With r2SCAN, we obtain for Co4GaSn3 in Pmmm a volume of the unit cell (8 atoms) of 115.2 Å³.
Calculations on Ti2Pt6B in Fm-3m with r2SCAN yield a volume of the unit cell (36 atoms) of 531.0 Å³.